compound	space group	case	functional	AMSET hole drift mobility at room temperature [cm²/(V s)]	hole mobility μh at room temperature along the second-highest-mobility axis (AMSET) [cm²/(V s)]	ratio of POP to total scattering rate for holes in the pristine crystal at room temperature [%]	hole POP scattering rate at room temperature (undoped crystal) [per ps]	AMSET-calculated mobility at room temperature for a hole concentration of 10¹⁹ cm⁻³ [cm²/(V s)]	AMSET electrical conductivity at room temperature for a hole concentration of 10¹⁹ cm⁻³ [S/cm]	observed
wurtzite AlAs	P63mc	temperature: 300, bands: hse06, carriers: holes, doping: 19	AMSET (r2SCAN's bands fitted to HSE06's, with spin-orbit coupling)	175	217	89	14.0	72	116	AlAs (zincblende, F-43m): hole mobility = 100 cm²/(V s)